First-principles data

Compound	Space group	System	Method	Remark	Result
Rh₂SiSb	Pmn2₁	Sb-121 Mossbauer data	DFT (r2SCAN)	-	Sb Mössbauer isomer shift with respect to InSb 1.42 mm/s; quadrupolar coupling constant at the Sb nucleus 6.17 mm/s; V_zz(Sb) -14.1 ×10²¹ V/m²; Sb-site field-gradient asymmetry parameter 0.41
YCoGe2	Cmcm	-	DFT (r2SCAN)	-	wavelength of the dip in reflectivity 540 nm; dip reflectivity R_dip 38 %
CuAsS	P3̄m1	(101̄0) plane strained biaxially by -2.4%	DFT (LDA)	-	lowest zone-center optical phonon frequency (negative if imaginary) 48.23 cm^-1
Ta2W2O11	C2	-	DFT (r2SCAN)	signs depend on the cell's orientation	second-order NLO tensor element d16 -5.47 pm/V; second-order NLO tensor element d22 2.78 pm/V; second-order NLO tensor element d14 1.01 pm/V; second-order NLO tensor element d23 0.53 pm/V
Ti3AuC	Cmcm	-	DFT (r2SCAN)	-	shortest Ti–C bond length 2.11 angstrom; shortest Ti–Au bond length 2.72 angstrom
covellite CuS	P6₃/mmc	conduction-band electrons	r2SCAN + SOC	The undoped crystal's own electrons and holes change the coefficient by 10 μV/K or more up to 10²¹ per cm³ at 300 K, up to 10²¹ at 600 K and up to 10²¹ at 900 K, and the second set's often at heavier doping and lower temperature too. Those values, of which some even have their sign reversed, hang on the overlap, and on giving electrons and holes the same relaxation time. r2SCAN can close a real gap. HSE06 gives these bands no gap	thermoelectric power (TEP) at 300 K with doping of 1e+18 per cubic centimetre 8 uV/K; thermoelectric power (TEP) at 300 K with doping of 1e+19 per cubic centimetre 8 uV/K; thermoelectric power (TEP) at 300 K with doping of 1e+20 per cubic centimetre 8 uV/K; thermoelectric power (TEP) at 300 K with doping of 1e+21 per cubic centimetre 9 uV/K
C5H5BrClN	Pca21	-	r2SCAN+rVV10	-	E_above_hull 249 meV atom⁻¹; E_coh per atom 4.57 eV per atom; mass density 2.03 g cm⁻³
Pb₃MgS₄	R3̄m	-	DFT-PBEsol	doubtful: the gap is so narrow that the bands may be inverted	conduction-band effective mass 0.26 m0
Na₂B₁₂H₁₂	P2₁/c	conduction-band electrons	r2SCAN + SOC	-	max. power factor/τ (T = 300 K) 3.0 ×10¹⁰ W/(m K² s); max. power factor/τ (T = 600 K) 8.5 ×10¹⁰ W/(m K² s); max. power factor/τ (T = 900 K) 15 ×10¹⁰ W/(m K² s)
ZrRhPdAl	I4̄m2	neutral vacant Zr site, 32-atom supercell, elemental reference states	DFT-PBEsol	-	ΔE_f 2.59 eV
ordered CsEuP₀.₅As₀.₅	P4mm	-	DFT-PBEsol	-	calculated band gap 0.00 eV
AgMg₂Nb₂O₈	P1̄	-	DFT (r2SCAN)	-	E_above_hull 69 meV atom⁻¹; E_coh per atom 5.71 eV per atom; mass density 5.04 g cm⁻³
Na₂TiSb₂Se₆	C2/m	-	r2SCAN+rVV10	-	calculated direct band gap 0.53 eV; calculated band-gap energy (incl. SOC) 0.46 eV
NaScBr₃	P1̄	-	r2SCAN+rVV10	-	shortest Sc–Br bond length 2.69 angstrom; shortest Na–Br bond length 2.79 angstrom
LiAgSc₂Se₃Te	P1	-	PET-MAD-S 1.6 (machine-learned potential)	-	cell volume per atom 28.6 Å^3/atom
amorphous Si0.5Y0.5O1.5N0.17 on 4H-SiC	-	-	r2SCAN with hybrid band edges	a learned potential made the glass	ΔE_v (semiconductor relative to the insulator) 1.76 eV
ordered Cs₀.₅Na₀.₅C	Pbcm	-	DFT (r2SCAN)	-	minimum C–C interatomic distance 1.26 angstrom; shortest Na–C bond length 2.58 angstrom; shortest Cs–C bond length 3.36 angstrom
cubic CdS(100) with a cubic Si(100) overlayer	-	-	r2SCAN+rVV10	-	work per unit area to separate the interface into two free surfaces 1.85 J/m²; minimum atom–atom distance between film and substrate 2.13 angstrom; interface dipole Δ -0.503 eV
BaSrSeF₂	P4mm	-	r2SCAN+rVV10	-	ΔE(VB1–VB2) 0.00 eV
BiZnInS₄	Imma	temperature: 300 K	DFT (r2SCAN)	-	κ_lat (a axis) 2.9 W m-1 K-1; κ_ph ∥ b 2.4 W m-1 K-1; κ_lat (c axis) 2.6 W m-1 K-1
KTlSeO₄	Cmcm	-	DFT (r2SCAN)	-	V_zz(K) 0.46 ×10²¹ V/m²; K-site field-gradient asymmetry parameter 0.23; K quadrupolar coupling magnitude 0.668 MHz; highest K NQR frequency 0.337 MHz; V_zz(Tl) 7.42 ×10²¹ V/m²; Tl-site field-gradient asymmetry parameter 0.13
substitutional S on the Si site at the PtSi(110)/Si(111) interface	-	1.3×10¹⁴ cm⁻²	DFT (r2SCAN)	another sort of site lies lower; an idealized interface; this method failed its lab check	n-type Schottky barrier height 0.31 eV; p-type Schottky barrier height 0.46 eV
Cs2K2IrO4	C2/m	-	DFT (r2SCAN)	-	per-atom electron population of the occupied O(2p) states 5.1; mean energy of the filled oxygen 2p states measured from the valence band edge -2.90 eV
CaGeF6	R-3	-	DFT-PBEsol	-	lowest zone-center optical phonon frequency (negative if imaginary) 69.15 cm^-1; orientationally averaged electronic relative permittivity ε_r,∞ 2.011; polarization-averaged long-wavelength refractive index 1.418; signed birefringence (n_ε − n_ω) 0.005
La₃Ga₈	Immm	-	DFT (r2SCAN)	-	imaginary part of the interband dielectric function at 3 eV 18; imaginary part of the interband dielectric function at 5 eV 8.3
ordered Mg₀.₂₅Hg₀.₇₅Cl₂	R3̄m	-	r2SCAN+rVV10 shifted to the HSE06 gap	-	ordinary-ray index of refraction at a wavelength of 589 nm 2.03; refractive index n_c at 589 nm 1.96
YNiRuP₂	I4̄m2	-	DFT (r2SCAN)	-	minimum P–P interatomic distance 2.32 angstrom; shortest Ni–P bond length 2.33 angstrom; shortest Ru–P bond length 2.33 angstrom; shortest Y–P bond length 2.99 angstrom
Ge–Te–Se glass (44 at.% Ge, 32 at.% Te and 24 at.% Se)	-	-	r2SCAN+rVV10	a learned potential made the glass	ρ 5.144 g cm⁻³; modulus of elasticity 25.911 GPa; average atomic coordination 2.867; avg. bond length 2.606 angstrom; energy of formation -0.031 eV per atom
SrRu2Si2	Fddd	-	DFT (r2SCAN)	-	avg. Bader charge (Sr) 1.45 e; avg. Bader charge (Ru) -1.29 e; avg. Bader charge (Si) 0.57 e
B2 PdCu	Pm3̄m	-	DFT (r2SCAN)	-	magnetic moment 0.00 μB per atom
RbNbO₃	Fd3̄m	-	r2SCAN, harmonic	-	r2SCAN frequency of the lowest optical mode at Γ (negative values denote imaginary frequencies) -126 cm^-1; frequency of the top phonon branch at Γ at the r2SCAN level, ignoring LO-TO splitting 827 cm^-1; lowest cell-doubling phonon frequency (r2SCAN, negative if imaginary) -108 cm^-1; wavenumber of the largest imaginary mode at the r²SCAN level (written as negative, 0 if absent) -126 cm^-1; phonon cutoff frequency from r2SCAN 842 cm^-1
GaPSe3S	P1	-	r2SCAN+rVV10	-	C45 -0.6 GPa; C46 0.2 GPa; C56 1.6 GPa